Computed values

According to r2SCAN, Nb2HfGe2 [#127] has a V_zz(Hf) of -10.0 ×10²¹ V/m², an asymmetry parameter of the electric field gradient at Hf of 0.00, a magnitude of the Hf quadrupole coupling constant of 817 MHz, a highest Hf NQR frequency of 175 MHz, a V_zz(Nb) of -2.23 ×10²¹ V/m² and an asymmetry parameter of the electric field gradient at Nb of 0.28.

According to vdW-DF-cx, NdCsTe2 [#194] (remark: 4f moments left out) has a magnetization M of 0.00 μB/atom.

According to r2SCAN, A15 Mo3Ge has a perceptual lightness L* of 81, a redness (a*) of -1, a yellowness (b*) of -2 and a C* of 2.

According to r²SCAN + spin-orbit coupling, C7H15ClN2O4 [P1] has a valence-band spin splitting Δ_v of 0.00 meV and a conduction-electron spin splitting of 0.00 meV.

According to r2SCAN, Ru3MgB4 [#63] has an elastic constant C44 of 106 GPa, an elastic constant C55 of 128 GPa and an elastic constant C66 of 170 GPa.

At the r²SCAN+rVV10 level, an orthorhombic GeS(100)/orthorhombic BaPdS2(010) stack shows an ideal work of separation (W_sep) of 0.53 J/m^2, a smallest cross-interface atomic separation of 3.18 Å and an interfacial dipole of 0.78 eV.

According to LC-ωPBE, KCuAl2Se4 [I-4] has a frequency of the lowest Γ-point optical mode (negative values denote imaginary frequencies) of 39.23 cm^-1.

According to r²SCAN+rVV10, HfLa2Cs2Se6 [#12] has an E above hull of 39 meV per atom, an atomization energy per atom of 4.91 eV per atom, a crystallographic density D_x of 5.07 g cm⁻³ and a heat of formation with spin-orbit effects included of -1.920 eV per atom.